{"compound": "Li₃Y₄Ir₂I₆", "space_group": "Pm, No. 6", "method": "r2SCAN+rVV10", "total spin moment per formula unit [μB]": 0.00}
{"compound": "CaAg₂Si", "space_group": "Cmcm, No. 63", "method": "r2SCAN meta-GGA", "total magnetization [μB per formula unit]": 0.00}